* chromium(III) oxychloride, substitutional selenium on the chlorine site in a sheet, 25% Se-doped: LDA thickness d from the bottommost to the topmost atom 5.095 Å, doped-site bond distance d_avg, averaged over the 2 nearest neighbours 2.303 Å, relative change in area per atom -0.247 %
* brucite H2MgO2 [P-3m1], sheet, 1 layer: r2SCAN+rVV10 thickness d from the bottommost to the topmost atom 3.972 Å, a-axis length 3.128 Å